r2SCAN+rVV10 predicts that monoclinic CoInTiS3 (space group No. 11) has a magnetization M of 0.00 μB per atom.
r2SCAN+rVV10 predicts that cubic potassium magnesium fluoride (100) deposited on trigonal lanthanum oxide (0001) has a W_sep of 0.819 J/m2, a d_min (film–substrate) of 2.01 angstrom and an interface dipole of 0.0197 eV.
HSE06 hybrid DFT predicts that Ta2VSe4S2 (space group R3m) has a theoretical band gap of 0.00 eV.
r2SCAN meta-GGA predicts that monoclinic ZrNF (space group No. 14) (temperature: 600, carriers: holes, doping: 19) has a longitudinal elastic modulus (AMSET input) of 249 GPa.
r2SCAN meta-GGA predicts that orthorhombic Ca2MgAl2 (space group No. 71) has an unscreened Drude ħω_p of 4.53 eV, a lowest bare plasma energy over all polarisations of 3.11 eV, an energy of the lowest plasmon mode of 11.07 eV, a LSPR quality factor −ε′/ε″ (λ = 633 nm) of 1.0, a solar absorptance αs (opaque) of 33 % and a T_vis of a 10 nm film of 42 %.
AM05 predicts that rhombohedral Be2Zn3S4Te (space group No. 160) has a theoretical band gap of 1.43 eV.
HSE06 hybrid DFT predicts that Rb3U2HfTe6 (space group C2/m) has a theoretical band gap of 0.00 eV.
r2SCAN meta-GGA gives orthorhombic MgZnPdO4 (space group No. 74) (600 K) a third-order anharmonic force in classically sampled thermal configurations as a percent of the harmonic force of 22, a four-phonon percentage of the total scattering rate of heat-carrying phonons of 11 and a tunnelling contribution as a percentage of thermal conductivity of 4.
r2SCAN+rVV10 gives triclinic C11H10O2 (space group No. 2) a hole eff. mass (b direction) of 2.1 m0.
r2SCAN meta-GGA predicts that orthorhombic Ti4Cr2Si5 (space group No. 72) has a magnetization M of 0.00 μB per atom.
r2SCAN meta-GGA predicts that TiZn (space group P4/mmm) has a modulus of rigidity (G) of 66 GPa and an E of 167 GPa.
PET-OMAD-S (machine-learned potential) gives HfTiP (space group P-62m) an E_f of -1.20 eV/atom.
r2SCAN meta-GGA predicts that monoclinic Fr2Au6SeS3 (space group No. 8) has an E_f of -0.55 eV/atom.
HSE06 hybrid DFT gives cubic K2PtPuO6 (space group No. 225) (remark: In HSE06's run a moment on Pu fell from 2.06 to 0.00 μB. In many like cases that we examined, a state that kept its moment lay lower in HSE06, so this gap may be a higher state's, and far off) a theoretical band gap of 1.93 eV.
r2SCAN meta-GGA gives monoclinic Ti5VC5 (space group No. 12) an E_f of -0.85 eV/atom.
r2SCAN meta-GGA predicts that rhombohedral Pt3Sn4 (space group No. 166) has a perceptual lightness L* of 78, a color coordinate a* of 3, a CIE 1976 b* coordinate of -3 and a CIELAB chroma C* of 4.